Simulation summary

Na3Cd2NpS6 (C2/m); r²SCAN; absolute local spin moment on Np including SOC: 2.22 μ_B
MgAl<sub>2</sub>H<sub>8</sub> (magnesium aluminium hydride) (P-3m1, no. 164), electrons as charge carriers; r²SCAN + spin-orbit coupling; Seebeck coefficient S at T = 300 K and doping concentration 1e+18 cm⁻³: -553 uV/K; Seebeck coefficient S at T = 300 K and doping concentration 1e+19 cm⁻³: -356 uV/K; Seebeck coefficient S at T = 300 K and doping concentration 1e+20 cm⁻³: -168 uV/K; Seebeck coefficient S at T = 300 K and doping concentration 1e+21 cm⁻³: -44 uV/K
La<sub>2</sub>MgCoSn (P4/mmm, no. 123); r²SCAN; bulk modulus B<sub>0</sub>: 56 GPa
Sc<sub>2</sub>GaGe<sub>2</sub> (P4/mbm, no. 127); r²SCAN; average atomic basin volume of scandium from Bader analysis: 11.9 Å^3; average atomic basin volume of gallium from Bader analysis: 21.3 Å^3; average atomic basin volume of germanium from Bader analysis: 23.6 Å^3
cubic iron diselenide, (100) surface plane, terminated by Se over Fe; r²SCAN; surface relaxation Δz of the outer Se atoms (relative to the slab center, outward positive): -0.02 angstrom
Fe<sub>6</sub>Rh<sub>5</sub>Pt (P2/m, no. 10); r²SCAN; occupation n_3d per Fe atom: 6.4; occupied Fe 3d band center relative to the Fermi level: -3.89 eV; occupation n_4d per Rh atom: 8.4; occupied Rh 4d band center relative to the Fermi level: -3.19 eV; occupation n_5d per Pt atom: 9.0; occupied Pt 5d band center relative to the Fermi level: -4.21 eV
In2Ga3P3Bi2 (R3m), on the lattice of In2Ga3As3Bi2; r²SCAN+SOC; computed band gap: 0.00 eV
ordered Zr<sub>0.75</sub>Ti<sub>0.25</sub>N (R-3m, no. 166); r²SCAN; bulk modulus B<sub>0</sub>: 266 GPa
Ca<sub>2</sub>Pt<sub>4</sub>CuAl<sub>3</sub> (P-4m2, no. 115); r²SCAN; occupation n_5d per Pt atom: 9.2; occupied Pt 5d band center relative to the Fermi level: -3.84 eV; occupation n_3d per Cu atom: 9.8; occupied Cu 3d band center relative to the Fermi level: -2.71 eV; occupation n_3p per Al atom: 2.3; occupied Al 3p band center relative to the Fermi level: -3.56 eV
diamond cubic Si (Fd-3m), B on Si's site next to Bi on Si's site; HSE; complex binding energy (B<sub>Si</sub><sup>1-</sup> + Bi<sub>Si</sub><sup>1+</sup> → (B<sub>Si</sub>–Bi<sub>Si</sub>)<sup>0</sup>, energy cost of separating the pair): 0.60 eV
SrMgF<sub>4</sub> (strontium magnesium tetrafluoride) (P2<sub>1</sub>/c, no. 14); r²SCAN + spin-orbit coupling; spin splitting of the valence band: 0.00 meV; valence-band spin-splitting strength α<sub>v</sub>: 0.00 eV Å; CB spin splitting: 0.00 meV; conduction-band spin-splitting constant α: 0.00 eV Å
beta-OsP4 (P-1), (11-2) surface, ending in 2 P over 3 P, from the bulk band edges; HSE; valence band maximum below the vacuum level: 6.09 eV
Mg<sub>3</sub>WN<sub>4</sub> (Pmn2<sub>1</sub>, no. 31), substitutional vanadium impurity at the tungsten site, 1 of 4 replaced; AK13; computed largest gap near E<sub>F</sub>: 3.080 eV; computed HOMO-LUMO gap: 0.213 eV
CsNa2CeI6 (#146); HSE; computed minimum direct band gap: 4.19 eV
SrPtAs2 (Cmcm); r²SCAN; DOS at E<sub>F</sub> with SOC: 0.30 per eV per atom
P63/mmc Ti(0001) on Pmn21 Cu2HgSiSe4(010); r²SCAN+rVV10; minimum distance across the interface d<sub>min</sub>: 2.44 angstrom; interface dipole: -0.34 eV
MgLi<sub>2</sub>SiTe<sub>4</sub> (I-42m, no. 121), under uniaxial strain of +2% in the [100] direction; r²SCAN+SOC; E<sub>strain</sub>: 0.887 meV/atom; stress along the uniaxial loading direction (positive for tension): 0.481 GPa
CaIrBi<sub>2</sub> (P4/nmm, no. 129); r²SCAN+rVV10; colour parameter L*: 82; a*: -8; yellowness (b*): 13; metric chroma C*<sub>ab</sub>: 16
Na<sub>4</sub>TlCu<sub>3</sub>F<sub>12</sub> (Im-3, no. 204); r²SCAN+U; volume per atom: 13.2 Å³ per atom
Ba2In2O5 (Pmm2); r²SCAN; maximum Pockels coefficient r<sub>max</sub>: 3.95 pm/V; maximum electro-optic figure of merit n³r: 39.2 pm/V; largest electro-optic n³r normalised to the permittivity along the field: 2.25 pm/V
Pd<sub>20</sub>Te<sub>7</sub>(11-20) with a Ru(10-11) overlayer; r²SCAN+rVV10; work per unit area to separate the interface into two free surfaces: 3.43 J m⁻²; minimum distance across the interface d<sub>min</sub>: 2.53 angstrom; work function of Ru minus that of Pd<sub>20</sub>Te<sub>7</sub>: 0.171 eV
CsCaZrF<sub>7</sub> (Cmcm, no. 63); r²SCAN; average atomic basin volume of cesium from Bader analysis: 34.9 Å^3; average atomic basin volume of calcium from Bader analysis: 11.5 Å^3; average atomic basin volume of zirconium from Bader analysis: 9.5 Å^3; average atomic basin volume of fluorine from Bader analysis: 15.9 Å^3
K<sub>3</sub>InP<sub>2</sub> (Ibam, no. 72), temp. 300 K; r²SCAN+rVV10; cubic force at classical thermal amplitudes (% of harmonic): 25; four-phonon share of heat-carrying phonon scattering in per cent: 15; Wigner coherence term as a percentage of total κ<sub>L</sub>: 14
CuGaRhO4 (P4122), at 600 K; r²SCAN; lattice thermal conductivity: 2.6 W/m-K; isotopically pure κ<sub>ph</sub>: 2.6 W/m-K; lattice thermal conductivity at a crystallite size of 100 nm: 2.0 W/m-K; lattice contribution to the thermal diffusivity: 0.72 mm²/s; volumetric heat capacity at constant volume: 3.65 MJ/(m³ K); heat-capacity-weighted phonon–phonon linewidth in per cent of frequency: 5.8
ordered Cd<sub>0.75</sub>Zn<sub>0.25</sub>S (P-43m, no. 215), substitutional lithium impurity at the zinc site, at the allowed chemical potentials that minimize its formation energy; r²SCAN with HSE06 band edges; formation energy ΔE<sub>f</sub> with the Fermi level at the center of the bandgap: 0.32 eV
GdScZn<sub>4</sub> (P6/mmm, no. 191); r²SCAN; minimum Zn–Zn interatomic distance: 2.51 angstrom; NN Sc–Zn separation: 2.91 angstrom; NN Gd–Zn separation: 3.20 angstrom
SrPt<sub>2</sub>Al<sub>3</sub> (C2/m, no. 12); r²SCAN; DOS at E<sub>F</sub>: 0.32 per eV per atom
ordered FrRb<sub>1.5</sub>K<sub>0.5</sub>H<sub>3</sub> (Cm, no. 8); r²SCAN; harmonic average of the effective mass of holes over crystal directions: 0.816 m_0; maximum zone-centre vibrational frequency of the computational cell: 741.9 cm⁻¹; formation energy referenced to the P-3m1 phases of FrK<sub>2</sub>H<sub>3</sub> and FrRb<sub>2</sub>H<sub>3</sub>: 1.609 meV/atom
SnTeSe (C2/m); r²SCAN+rVV10; DOS at E<sub>F</sub> with SOC: 0.06 per eV per atom
Sb<sub>4</sub>B<sub>19</sub>O<sub>2</sub>N<sub>17</sub>Br<sub>5</sub>F (P1, no. 1); r²SCAN+rVV10; net magnetization: 0.00 Bohr magnetons per atom
ordered CsRb<sub>0.5</sub>K<sub>0.5</sub>ClF (P2/m, no. 10); optPBE-vdW; E<sub>f</sub>: -2.43 eV atom⁻¹
C<sub>3</sub>H<sub>2</sub>O<sub>4</sub> (P4<sub>1</sub>2<sub>1</sub>2, no. 92); HSE; computed band gap: 5.43 eV